Computed values

1. β-tin Ge in I41/amd: GGA-PBE cell volume 77.28 Å³, number of atoms in the cell 4
2. orthorhombic Pd2GeSi in #31: GGA-PBEsol unit cell volume 121.5 Å³, number of formula units Z 2